DFT results

r2SCAN gives AsCa<sub>2</sub>Pd<sub>3</sub> (space group R-3m, no. 166) a σ<sub>abs</sub>/V for a small spherical nanoparticle in water at λ = 400–700 nm of 26 μm²/μm³ and a σ<sub>abs</sub>/V for a small spherical nanoparticle in water at λ = 700–1350 nm of 6.0 μm²/μm³.
r2SCAN gives Ir<sub>3</sub>La (space group R-3m, no. 166) an unscreened free-carrier plasma energy ħω_p of 2.89 eV, a minimum Drude plasma frequency over polarization directions of 2.83 eV, a −ε′/ε″ (633 nm) of 0.21, a solar energy absorption of an opaque layer of 36 %, a T<sub>vis</sub> of a 10 nm film of 15 % and a width of the energy range where the principal components of Re ε differ in sign of 0.00 eV.
r2SCAN predicts that As<sub>4</sub>Pt<sub>4</sub>Sr<sub>3</sub> (space group Pmmm, no. 47) has a 44 component of the elastic stiffness tensor in Voigt notation of 46.0 GPa, a 55 component of the elastic stiffness tensor in Voigt notation of 40.5 GPa and a 66 component of the elastic stiffness tensor in Voigt notation of 15.9 GPa.
r²SCAN+U predicts that MnO<sub>4</sub>Ti<sub>2</sub> (space group I4<sub>1</sub>/a, no. 88) has a G of 49.6 GPa, an E of 135 GPa, a ν of 0.36, a theoretical density of 4.38 g/cc, a K of 162 GPa and a universal anisotropy factor A<sub>U</sub> of 0.39. When MnO4Ti2 (spinel, Fd-3m) is measured, the density is 4.37 g/cm³ (pycnometry).